Task: estimate the r2SCAN+rVV10 result for C9H6O4Zn (P21/c).
Answer: hole mass (along a) 0.82 m_e and hole mass (along b) 12 m_e

Task: estimate the r2SCAN+rVV10 result for orthorhombic Ba1 Mg1 Sb2 Sr1 (No. 36) (temperature: 600 K).
Answer: lattice thermal conductivity 0.97 W/(m K), isotopically pure lattice thermal conductivity 0.98 W/(m K), lattice thermal conductivity in 100 nm grains 0.81 W/(m K), lattice thermal diffusivity 0.84 mm²/s, isochoric heat capacity 1.16 MJ/(m³ K) and heat capacity weighted anharmonic linewidth percent of frequency 3.3

Task: estimate the r2SCAN+rVV10 with HSE06 band edges result for the Ba self-interstitial in monoclinic barium hexachloroplatinate (BaPtCl6) (No. 15) (remark: further charges may be stable).
Answer: emission width at 300 K (hole capture at charge +1) 0.50 eV

Q: What does r2SCAN meta-GGA give for tetragonal Ag2 As1 Mg1 S4 (No. 82)?
A: The formation energy is -0.4 eV per atom.

Measurements on Si (diamond, Fd-3m) find a defect level above the valence band of 0.16 eV (for In, acceptor).
Q: What does HSE06 hybrid DFT give for a substitutional In impurity in diamond cubic silicon (No. 227)?
A: The transition level above valence band (0/-1) is 0.14 eV and the transition level below conduction band (0/-1) is 1.01 eV.

Task: estimate the mTASK result for tetragonal Au1 Pt1 Ti1 (No. 107).
Answer: calculated band gap 0.0 eV

Q: What does r2SCAN with HSE06 band edges give for a Mo vacancy in trigonal In1 Li1 Mo3 O8 (No. 156)?
A: The transition level above valence band (+2/+1) is 0.76 eV, the transition level below conduction band (+2/+1) is 1.92 eV, the transition level above valence band (+1/0) is 1.03 eV, the transition level below conduction band (+1/0) is 1.65 eV, the transition level above valence band (0/-1) is 1.58 eV and the transition level below conduction band (0/-1) is 1.10 eV.

Task: estimate the r2SCAN meta-GGA result for monoclinic chromium tetraphosphide (CrP4) (No. 15).
Answer: states at the Fermi level 0.19 per eV per atom